Simulation summary

Within r2SCAN+rVV10, AcSAt (R-3m) is found to have a layer electron affinity of 3.20 eV, a layer thickness between outermost nuclei of 8.09 Å, a layer strain when freed of 0.0 %, a layer spacing in the crystal of 11.38 Å and a shortest contact between layers of 4.34 Å.

InGeTe (R-3m) was studied in r2SCAN+rVV10, where its layer electron affinity equals 4.93 eV, its layer thickness between outermost nuclei equals 8.89 Å, its layer strain when freed equals 0.0 %, its layer spacing in the crystal equals 12.30 Å and its shortest contact between layers equals 4.17 Å.

Within r2SCAN+rVV10, As$_{2}$Te$_{3}$ (R-3m) is found to have a layer electron affinity of 4.29 eV, a layer thickness between outermost nuclei of 6.90 Å, a layer strain when freed of -0.6 %, a layer spacing in the crystal of 9.99 Å and a shortest contact between layers of 3.90 Å.